Fe₂SnBr₆Cl₂ (P-3) was studied in r2SCAN+U+rVV10, where its Fe–Cl nearest-neighbor distance equals 2.14 Å, its Fe–Br nearest-neighbor distance equals 2.39 Å and its Sn–Br nearest-neighbor distance equals 2.95 Å.

K₂Sn(AsO₄)₂ (P-3) was studied in DFT-r2SCAN, where its As–O nearest-neighbor distance equals 1.66 Å, its Sn–O nearest-neighbor distance equals 2.05 Å and its K–O nearest-neighbor distance equals 2.62 Å.

Within DFT-r2SCAN, Y₂MgIr₄Ge₃ (P-4m2) is found to have an Ir–Ge nearest-neighbor distance of 2.42 Å, a Mg–Ir nearest-neighbor distance of 2.58 Å and an Y–Ir nearest-neighbor distance of 3.13 Å.

Within r2SCAN+U, Ba₃SrCo₄O₁₂ (Pmm2) is found to have a Co–O nearest-neighbor distance of 1.87 Å, a Sr–O nearest-neighbor distance of 2.73 Å and a Ba–O nearest-neighbor distance of 2.78 Å.

Within DFT-r2SCAN, LaPt₃Si (I4mm) is found to have a Pt–Si nearest-neighbor distance of 2.32 Å and a La–Pt nearest-neighbor distance of 3.04 Å.

YMg4Pd5 (P4/mmm) was studied in DFT-r2SCAN, where its Mg–Pd nearest-neighbor distance equals 2.75 Å and its Y–Pd nearest-neighbor distance equals 2.99 Å.

Ag2NiNpO6 (R-3) was studied in r2SCAN+U, where its Np–O nearest-neighbor distance equals 2.02 Å, its Ni–O nearest-neighbor distance equals 2.03 Å and its Ag–O nearest-neighbor distance equals 2.25 Å.

La₂Rh₂Zn₁₅ (R-3m) was studied in DFT-r2SCAN, where its NN Zn–Zn separation equals 2.51 Å, its Rh–Zn nearest-neighbor distance equals 2.71 Å and its La–Rh nearest-neighbor distance equals 2.92 Å.

Ag3Zn3Ga (P-1) was studied in DFT-r2SCAN, where its Zn–Ga nearest-neighbor distance equals 2.51 Å, its NN Zn–Zn separation equals 2.52 Å and its Ag–Zn nearest-neighbor distance equals 2.65 Å.

Within r2SCAN+rVV10, C₉H₁₀O₂ (P2₁) is found to have a H–O nearest-neighbor distance of 1.01 Å, a C–H nearest-neighbor distance of 1.08 Å, a C–O nearest-neighbor distance of 1.23 Å and a NN C–C separation of 1.39 Å.

K2PbCd2Te4 (C2/m) was studied in r2SCAN+rVV10, where its Cd–Te nearest-neighbor distance equals 2.76 Å, its Pb–Te nearest-neighbor distance equals 3.25 Å and its K–Te nearest-neighbor distance equals 3.61 Å.

Within DFT-r2SCAN, ScPt₂Sn (P6₃/mmc) is found to have a Pt–Sn nearest-neighbor distance of 2.69 Å and a Sc–Pt nearest-neighbor distance of 2.92 Å.